Computed values

compound  space group  method  result
LiBiSe2  R-3m  r2SCAN+rVV10  unit-cell volume (hexagonal axes, 12 atoms) 286.7 Å³
Cu2SbTeSe2  Imm2, no. 44  r2SCAN  unit cell volume (12 atoms) 306.7 Å³; volume per atom 25.56 Å³
Sc3S4  I4/mmm  AM05  conventional cell volume (14 atoms) 267.3 Å³
La2SbTe3  P4/nmm, no. 129  PBEsol  conventional cell volume 364.3 Å³; number of atoms in the cell 12
TaCu3  P63/mmc, no. 194  EAM (force field)  unit cell volume (8 atoms) 100.0 Å³
Ti4Cr2Ge5  Ibam, no. 72  PBEsol  unit cell volume 631.8 Å³; number of formula units Z 4
Na2BeB2O5  C2/c  r2SCAN  conventional cell volume (40 atoms) 410.8 Å³
Zn2Cd2Se3Te  Pm, no. 6  optB88-vdW  unit-cell volume 223.0 Å³; number of formula units Z 1